Simulation summary

According to PBEsol, ZnO [#216] has a birefringence (extraordinary less ordinary index) of 0.000. In experiments on ZnO (hexagonal, P63mc), the size of the birefringence is 0.016 (at 589 nm).